Mo2O5Cl2 in C2, no. 5 by r2SCAN+D4 -> average volume per atom 17.2 A^3/atom